DFT results

Within DD-r2SCANH with spin-orbit coupling, BeZn3S4 (I-42m, tetragonal) is found to have a calculated band-gap energy of 4.59 eV.
Within DFT-HSE06, Mg2Cd2ZnTe5 (R3m) (+2.25% shear strain between [0001] and [1-100]) is found to have a calculated band-gap energy of 2.03 eV.
WMnBaO6 (P312, trigonal) (+2% uniaxial strain along [11-20], other dimensions held) was studied in HSEsol, where its calculated band-gap energy equals 3.52 eV.
Within r2SCAN+rVV10, SnCdNa2Cl6 (R3, rhombohedral) is found to have a calculated band-gap energy of 3.19 eV.
Within r2SCAN+D3(BJ)-ATM, SnAg2F6 (P-31m, trigonal) is found to have a calculated band-gap energy of 1.67 eV.
Mn2GaSi (P4/mmm) (on the lattice of Mn2AlSi) was studied in PBEsol+DMFT, where its calculated band-gap energy equals 0.00 eV.
Within r2SCAN+rVV10, Cd5Se4S (P3m1, trigonal) is found to have a calculated band-gap energy of 1.07 eV.
ZnSbO2Cl (P21/m) was studied in DFT-HSE06, where its calculated band-gap energy equals 3.90 eV.